{"formula": "Br6MgMn", "sg": "No. 162", "xc": "r2SCAN+U+rVV10", "calculated smallest direct gap [eV]": 0.56}
{"formula": "MgPt6Ta", "sg": "No. 123", "xc": "r2SCAN", "colour parameter L*": 80, "colour coordinate b*": -7, "C*": 7}
{"formula": "AlCa2FeO3P", "sg": "No. 129", "xc": "r2SCAN", "bulk-to-shear modulus ratio": 1.45, "longitudinal sound velocity [km/s]": 7.31, "shear sound velocity [km/s]": 4.38, "average sound velocity [km/s]": 4.85, "Debye temperature T_D [K]": 617, "glass limit of κ_lat [W/m-K]": 1.6}
{"formula": "CCl2HfZr", "sg": "No. 156", "xc": "r2SCAN+rVV10", "distance between the nearest hafnium and carbon atoms [Å]": 2.26, "distance between the nearest zirconium and carbon atoms [Å]": 2.32, "distance between the nearest hafnium and chlorine atoms [Å]": 2.64, "distance between the nearest zirconium and chlorine atoms [Å]": 2.66}